First-principles data

At the r2SCAN+rVV10 level, Cu2CrS4 (space group P-42m) (+1% biaxial strain in the (001) plane) shows a strain normal to the (001) plane of -0.527 %.